When the point defect Ca<sub>Y</sub> in Th<sub>5</sub>Y<sub>5</sub>La<sub>5</sub>H<sub>4</sub>O<sub>20</sub>F<sub>6</sub> (Cm, no. 8) is calculated with r2SCAN, against HSE06's band edges, the acceptor transition level relative to the valence band maximum is 1.02 eV and the energy separation between the deepest defect level and the nearest band edge is 1.02 eV.

When the point defect Ag<sub>Cd</sub> in BeCdTe<sub>2</sub> (Pna2<sub>1</sub>, no. 33) is calculated with r2SCAN+rVV10, against HSE06's band edges, the acceptor transition level relative to the valence band maximum is 0.39 eV and the energy separation between the deepest defect level and the nearest band edge is 0.39 eV.

When the point defect Au<sub>Mg</sub> in ordered MgTe<sub>0.5</sub>Se<sub>0.5</sub> (R3m, no. 160) is calculated with r2SCAN+rVV10, against HSE06's band edges, the acceptor transition level relative to the valence band maximum is 1.36 eV and the energy separation between the deepest defect level and the nearest band edge is 1.27 eV.

When P on S's site in CdZn2BeS4 (I-42m) is calculated with r2SCAN+rVV10, against HSE06's band edges, the acceptor transition level relative to the valence band maximum is 1.18 eV, the energy separation between the deepest defect level and the nearest band edge is 1.18 eV, the E<sub>peak</sub> of the acceptor emission is 1.95 eV and the classical capture barrier is 2.40 eV.